DFT results

[r2SCAN with hybrid band edges] MgO in contact with Si(100) (remark: a learned potential made the glass; this method failed its lab check): hole barrier = 2.97 eV, photoemission threshold = 2.59 eV
[DFT-PBEsol] monoclinic CaZnIn (C2/m): volume = 23.0 Å³ per atom
[r2SCAN+rVV10] tetragonal Cs2PaBr5Cl (I4mm): magnetic moment = 0.11 μB per atom
[DFT-PBEsol] MgPdNiO4 (Imma), Pt substituting for Pd, 1 in 4: substitution energy = -0.24 eV